Simulation summary

wurtzite MgSe [P63mc], (11-20) surface, 8.4 Å film
functional: DFT-LDA
calculated minimum direct energy gap: 2.723 eV
lab value: bulk MgSe (zinc blende, F-43m): band gap = 4.05 eV (300 K)

TiSiC2 [P3m1], -1% uniaxial strain along [1-100]
functional: r²SCAN
remark: doubtful: the k-points may have missed a band edge, or a crossing of bands
calculated minimum direct energy gap: 1.248 eV

zinc-blende ZnS [F-43m, no. 216], +3% biaxial strain in the (001) plane, other dimensions held
functional: optB88-vdW
calculated minimum direct energy gap: 1.638 eV
lab value: ZnS (sphalerite, F-43m): band gap = 3.8 eV (p-type)

zinc-blende AlP [F-43m], +2.4% biaxial strain in the (001) plane
functional: GW (G0W0 from PBE)
calculated minimum direct energy gap: 3.845 eV
lab value: unstrained AlP (F-43m): smallest direct gap = 3.62 eV

Al2Sc3YN6 [C2, no. 5], +2% biaxial strain in the (001) plane, other dimensions held
functional: GGA-PBE
calculated minimum direct energy gap: 1.446 eV

antifluorite Rb2O [Fm-3m, no. 225]
functional: HSE
calculated minimum direct energy gap: 3.532 eV

Bi2Se2Te, two-dimensional (2D) nanosheet, two layers, turned 180°, Se over Se
functional: r²SCAN+D3(BJ)
calculated minimum direct energy gap: 1.473 eV

CaMg2As2 [P-3m1], +1.5% biaxial strain in the (0001) plane
functional: HSE06@PBE
calculated minimum direct energy gap: 2.180 eV

zinc-blende BeS [F-43m], +3% uniaxial strain along [111], other dimensions held
functional: GGA-PBE
calculated minimum direct energy gap: 5.067 eV

(110)-oriented AlSb surface [F-43m, no. 216], 8.8 Å film
functional: HSE06@PBE
calculated minimum direct energy gap: 1.871 eV
lab value: bulk AlSb (zincblende, F-43m): smallest direct gap = 2.3 eV (0 K, at zone centre)

elpasolite ScNaK2F6 [Fm-3m, no. 225]
functional: HSE
calculated minimum direct energy gap: 9.135 eV

half-Heusler NiHfSi
functional: GW (G0W0 from PBEsol)
calculated minimum direct energy gap: 1.801 eV

NaNbO2 [P63/mmc]
functional: PBE0@PBE
calculated minimum direct energy gap: 3.201 eV

HfSiC2 [P3m1, no. 156], +3% uniaxial strain along [1-100], other dimensions held
functional: HSE06@PBE
calculated minimum direct energy gap: 2.319 eV

β-H2CdO2
functional: GW (G0W0 from PBEsol)
calculated minimum direct energy gap: 3.805 eV

ZnSiN2 [R-3m, no. 166], +1% biaxial strain in the (11-20) plane
functional: PBE+D3+U
calculated minimum direct energy gap: 2.995 eV